Simulation summary

Crystal  Symmetry  Theory  Volume [Å³/atom]
La4Ir2Zn  Cm, No. 8  r²SCAN  28.8